SnPbGe3Si3 in Pm by HSE12s -> unit cell volume (Z = 1) 198.5 Å³
rhombohedral Ga4CuPt2Ba in No. 166 by r2SCAN meta-GGA -> unit cell volume (hexagonal axes) 462.0 Å³, number of atoms in the cell 24
WC-type zirconium monotelluride by DFT (PBEsol) -> unit cell volume (2 atoms) 46.60 Å³
K2CoPdF6 in P21/c by r2SCAN+U -> cell volume (20 atoms) 287.2 Å³
monoclinic MgCdAsO4F in No. 15 by SevenNet-l3i5 (machine-learned potential) -> volume of the unit cell (Z = 4) 404.6 Å³, volume per atom 12.64 Å³
cubic zirconium(IV) nitride in No. 214 by r2SCAN meta-GGA -> unit-cell volume (Z = 8) 762.7 Å³
NiFe2O4 in P4122 by r2SCAN+U+rVV10 -> unit cell volume (Z = 4) 289.5 Å³, volume per atom 10.34 Å³
orthorhombic Zn2Mg3Ag in No. 38 by vdW-DF3-opt2 -> unit-cell volume (12 atoms) 211.3 Å³
hexagonal Ti3Hf3Ge2B in No. 189 by r2SCAN meta-GGA -> cell volume V 148.7 Å³, number of formula units Z 1
monoclinic Pt2Sn2S7Te in No. 8 by PET-MAD-S 1.6 (machine-learned potential) -> cell volume 559.7 Å³, number of formula units Z 2
monoclinic Pd2AsTe in No. 14 by PET-MAD-S 1.6 (machine-learned potential) -> volume of the unit cell 316.1 Å³, number of formula units Z 4
L12 AgCu3 in Pm-3m by WC -> cell volume (4 atoms) 51.07 Å³, volume per atom 12.77 Å³